First-principles data

formula, symmetry, system, theory, result
O3PdSr, "Cmcm, orthorhombic", -, r²SCAN, mh* along c 1.1 m₀; effective mass of holes in the a direction 3.2 m₀
Ag2AlF5, "Immm, orthorhombic", negative charge carriers (e⁻), r²SCAN + spin-orbit coupling, largest ratio of power factor to scattering time at 300 K 3.2 ×10¹⁰ W/(m K² s); largest ratio of power factor to scattering time at 600 K 8.9 ×10¹⁰ W/(m K² s); largest ratio of power factor to scattering time at 900 K 16 ×10¹⁰ W/(m K² s)